HSE gives ZnCu₂SiS₂Se₂ (space group No. 42) (at 4 GPa) a first-shell Si bond distance (max.) of 2.258 angstrom and a dilatation ΔV/V of -4.783 %.